Computed values

hexagonal Ba1 Ca3 Se4 (P6_3/mmc) | hybrid DFT (HSE06) | lattice parameter a: 4.294 Å | unit-cell edge length c: 28.52 Å | density: 4.182 g/cm3 | mean NN distance: 3.026 Å